Simulation summary

aluminum selenide (Al₂Se₃) (R3, no. 146) was studied in PET-OMAD-S (machine-learned potential), where its unit cell volume (hexagonal axes) equals 729.4 Å³, its number of formula units Z equals 6 and its volume per atom equals 24.31 Å³.
AlMo₂W (P4₂/mmc, no. 131) was studied in r²SCAN+SOC, where its cell volume V (Z = 2) equals 121.6 Å³ and its volume per atom equals 15.21 Å³.